formula & symmetry & case & functional & remark & result \\
\hline
monoclinic hafnia & - & Ba-for-Hf substitution adjacent to a F interstitial defect & PBE0 & Ba_Hf–F_i can rearrange into a lower defect; the host may rearrange around Ba_Hf(0); F_i can rearrange into a lower defect & pairing energy ($\mathrm{Ba_{Hf}}$ (q = 0) + $\mathrm{F_{i}}$ (q = -1) → ($\mathrm{Ba_{Hf}}$-$\mathrm{F_{i}}$) (q = -1), > 0 is attractive) 1.83 eV \\
ordered Hf$_{0.5}$Zr$_{0.5}$O$_{2}$ & Pc, #7 & La-for-Hf substitution adjacent to a La-for-Hf substitution, compositionally ordered alloy & PBE0 & La_Hf–La_Hf(-2) can rearrange into a lower defect; La_Hf–La_Hf can rearrange into a lower defect & pairing energy ($\mathrm{La_{Hf}}$ (q = -1) + $\mathrm{La_{Hf}}$ (q = -1) → ($\mathrm{La_{Hf}}$-$\mathrm{La_{Hf}}$) (q = -2), > 0 is attractive) -0.26 eV \\